[HSE] Sc5Ag4Cd (P4/mmm): cell volume = 206.2 Å³, number of formula units Z = 1, volume per atom = 20.62 Å³
[RPBE] Y3Sc2Al3O12 garnet: cell volume (160 atoms) = 1966 Å³
[GGA-PBE] ordered W0.75Mo0.25 (Immm): cell volume V = 128.6 Å³, number of atoms in the cell = 8, volume per atom = 16.07 Å³
[GGA-PBE] ordered NiSe0.5Te0.5 (P-6m2): unit-cell volume = 68.30 Å³, number of atoms in the cell = 4
[HSE] BaMg2SbBi (Cm): conventional cell volume (10 atoms) = 331.9 Å³
[GGA-PBEsol] pyrochlore Lu2Hf2O7 (Fd-3m): cell volume V = 1078 Å³, number of formula units Z = 8, volume per atom = 12.25 Å³
[r²SCAN] L12 TiPd3: volume of the conventional unit cell = 59.22 Å³, number of atoms in the cell = 4
[LDA] K4SeSO6 (P3m1): volume of the unit cell (Z = 1) = 202.8 Å³
[HSE06+D3] Ba3Gd2P4S16 (Pbcn): conventional cell volume = 2395 Å³, number of atoms in the cell = 100
[r²SCAN] BeSn2N2 (Pm): cell volume = 1144 Å³, number of atoms in the cell = 80
[mBEEF] HfPd6Zn (P4/mmm): cell volume V (Z = 1) = 119.5 Å³
[r²SCAN] Al3GeSe2 (P31m): conventional cell volume = 440.1 Å³, number of atoms in the cell = 18